First-principles data

Formula  Symmetry  System  Method  Result  lab value
Pd<sub>3</sub>Zn  Pm-3m, #221  -  r2SCAN  number of electrons in occupied 4d states per Pd atom 9.4; band center ε_4d − E<sub>F</sub> of occupied Pd states -2.64 eV; number of electrons in occupied 3d states per Zn atom 10; band center ε_3d − E<sub>F</sub> of occupied Zn states -7.02 eV  -
AgP<sub>2</sub>  P2<sub>1</sub>/c, #14  -  HSE06 + SOC  thermopower S (undoped, best-conducting direction, 600 K) 266 uV/K; thermopower S (undoped, best-conducting direction, 900 K) 200 uV/K; zero-doping Seebeck coefficient at 600 K in the second most conductive principal direction 184 uV/K; zero-doping Seebeck coefficient at 900 K in the second most conductive principal direction 130 uV/K; S (undoped, third-best conducting axis, 600 K) -527 uV/K; S (undoped, third-best conducting axis, 900 K) -215 uV/K  -
Ti3MoAu  Cmcm  -  r2SCAN  enthalpy of formation -0.26 eV/atom  -
spinel CuIn<sub>5</sub>S<sub>8</sub>  -  -  r2SCAN  bulk modulus B 76 GPa  -
Li<sub>2</sub>Mg<sub>3</sub>H<sub>8</sub>  Cmce, #64  -  r2SCAN  CBM effective mass 0.55 m_0  -
BaAl<sub>2</sub>Ge<sub>2</sub> (101) surface  I4/mmm, #139  top layer Ge, then Al  r2SCAN  vertical relaxation of surface germanium (negative towards the centre of the slab) -0.03 Å  -
K<sub>2</sub>AgNbS<sub>4</sub>  Fddd, #70  electrons  r2SCAN + SOC  thermoelectric power at 300 K and a carrier density of 1e+18 cm⁻³ -689 uV/K; thermoelectric power at 300 K and a carrier density of 1e+19 cm⁻³ -491 uV/K; thermoelectric power at 300 K and a carrier density of 1e+20 cm⁻³ -296 uV/K; thermoelectric power at 300 K and a carrier density of 1e+21 cm⁻³ -112 uV/K  -
In<sub>2</sub>Se<sub>3</sub>  Imm2, #44  at 300 K  r2SCAN+rVV10  κ<sub>L</sub>,a 4.2 W/mK; lattice thermal conductivity along [010] 1.7 W/mK; LTC along the c-axis 1.8 W/mK  In2Se3 (α1, hexagonal): thermal conductivity = 1.05 W/(m K) (300 K, lattice part); In2Se3 (β, R-3m): thermal conductivity = 4 W/(m K) (in the basal plane, 5 nm thick layer, micro-Raman with FEA)